Task: estimate the HSE result for AuAsP2O8 (space group C2/m).
Answer: computed least direct gap 3.19 eV, computed band gap with spin-orbit coupling 2.75 eV and computed least direct gap with spin-orbit coupling 2.87 eV

Q: What does HSE give for CaCuPdF6 (space group P42nm)?
A: The computed least direct gap is 3.59 eV.

Task: estimate the HSE result for CuHg2AlTe4 (space group Pmn21).
Answer: computed least direct gap 0.95 eV

Q: What does HSE give for NpHCl6 (space group P-1)?
A: The computed least direct gap is 2.85 eV.

Q: What does r2SCAN+U give for MnFe2F6 (space group P42/mnm)?
A: The computed least direct gap is 2.94 eV.

Task: estimate the HSE result for LiScNiSi (space group F-43m).
Answer: computed least direct gap 1.35 eV and computed band gap with spin-orbit coupling 0.94 eV

Task: estimate the HSE result for KSrFeAmO6 (space group F-43m).
Answer: computed least direct gap 1.84 eV

Task: estimate the HSE result for K3AgHf3S8 (space group R-3m).
Answer: computed least direct gap 1.07 eV, computed band gap with spin-orbit coupling 0.98 eV and computed least direct gap with spin-orbit coupling 1.07 eV